Ca2InPt2Sn3 [Cm, No. 8] by r2SCAN → D(E_F) with spin-orbit interaction 0.31 per eV per atom
InSn2Y2 [P4/mbm, No. 127] by r2SCAN → D(E_F) with spin-orbit interaction 0.49 per eV per atom
Ir3Mg [Imm2, No. 44] by r2SCAN → D(E_F) with spin-orbit interaction 0.47 per eV per atom, cohesion energy calculated with SO coupling 5.49 eV/atom
Fe2Pt8Zn [C2/m, No. 12] by r2SCAN → D(E_F) with spin-orbit interaction 0.64 per eV per atom, cohesion energy calculated with SO coupling 4.98 eV/atom
Pa2Ni3ZnGe4 [P-4m2] by r2SCAN → D(E_F) with spin-orbit interaction 0.45 per eV per atom
AuCuHf2 [P4mm, No. 99] by r2SCAN → D(E_F) with spin-orbit interaction 0.53 per eV per atom
ScTa2S6 [C2/m] by r2SCAN+rVV10 → D(E_F) with spin-orbit interaction 0.36 per eV per atom, cohesion energy calculated with SO coupling 5.66 eV/atom
Sc2MgAu4In [R-3m] by r2SCAN → D(E_F) with spin-orbit interaction 0.40 per eV per atom
Pd2Pt3Rh2 [C2/m, No. 12] by r2SCAN → D(E_F) with spin-orbit interaction 1.33 per eV per atom
Pd3Te2 [Ibam, No. 72] by r2SCAN → D(E_F) with spin-orbit interaction 0.61 per eV per atom
Yb3Ir4Ge13 [Pm-3n] by r2SCAN → D(E_F) with spin-orbit interaction 0.97 per eV per atom
AuCuLa2 [Pmc2_1, No. 26] by r2SCAN → D(E_F) with spin-orbit interaction 0.55 per eV per atom
Al2Li2Pt [R-3m, No. 166] by r2SCAN → D(E_F) with spin-orbit interaction 0.25 per eV per atom, cohesion energy calculated with SO coupling 3.83 eV/atom
Pt3Y2 [C2/m, No. 12] by r2SCAN → D(E_F) with spin-orbit interaction 0.53 per eV per atom, cohesion energy calculated with SO coupling 5.95 eV/atom
BeFe2W [Fm-3m, No. 225] by r2SCAN → D(E_F) with spin-orbit interaction 0.38 per eV per atom, cohesion energy calculated with SO coupling 5.04 eV/atom
NiPd14Pt [Amm2, No. 38] by r2SCAN → D(E_F) with spin-orbit interaction 1.24 per eV per atom
PdPtSnY [F-43m, No. 216] by r2SCAN → D(E_F) with spin-orbit interaction 0.44 per eV per atom
AmZn5 [P6/mmm] by r2SCAN → D(E_F) with spin-orbit interaction 0.55 per eV per atom
Ca2Sc3Sb4 [P21/c] by r2SCAN+rVV10 → D(E_F) with spin-orbit interaction 0.45 per eV per atom
CsKPo2 [P-6m2] by r2SCAN+rVV10 → D(E_F) with spin-orbit interaction 0.25 per eV per atom
MgZn2-type Ni2U by r2SCAN → D(E_F) with spin-orbit interaction 1.10 per eV per atom
CaLa4Ir2 [Ima2] by r2SCAN → D(E_F) with spin-orbit interaction 0.89 per eV per atom, cohesion energy calculated with SO coupling 4.79 eV/atom
Pt2Sr5 [C2/c, No. 15] by r2SCAN → D(E_F) with spin-orbit interaction 0.56 per eV per atom
Y6Ge2As3Te [C2/m] by r2SCAN+rVV10 → D(E_F) with spin-orbit interaction 0.30 per eV per atom
Cr3W [Fm-3m, No. 225] by r2SCAN → D(E_F) with spin-orbit interaction 0.17 per eV per atom, cohesion energy calculated with SO coupling 4.38 eV/atom
La5Ni2Te [I4/mcm, No. 140] by r2SCAN → D(E_F) with spin-orbit interaction 0.90 per eV per atom
Bi5Ca3Pd6 [Immm, No. 71] by r2SCAN → D(E_F) with spin-orbit interaction 0.43 per eV per atom
IrNiSc2 [Fm-3m, No. 225] by r2SCAN → D(E_F) with spin-orbit interaction 0.58 per eV per atom, cohesion energy calculated with SO coupling 5.56 eV/atom
Bi3Ir3O11 [Pn-3] by r2SCAN → D(E_F) with spin-orbit interaction 0.30 per eV per atom
AuMgPt [Cm, No. 8] by r2SCAN → D(E_F) with spin-orbit interaction 0.24 per eV per atom
Ca2MgAu4Sn3 [P-4m2] by r2SCAN → D(E_F) with spin-orbit interaction 0.40 per eV per atom
Ca2Sc3Pt4 [P21/c] by r2SCAN → D(E_F) with spin-orbit interaction 0.56 per eV per atom, cohesion energy calculated with SO coupling 5.21 eV/atom